Computed values

Crystal	Symmetry	Method	Spin-splitting energy ΔE (VB) [meV]	Spin-splitting parameter α of the valence band [eV Å]	Conduction-band spin splitting [meV]	Spin-splitting parameter α of the conduction band [eV Å]
monoclinic Ba<sub>2</sub>YCu<sub>5</sub>S<sub>6</sub>	C2/m	r2SCAN + SOC	0.00	0.00	0.00	0.00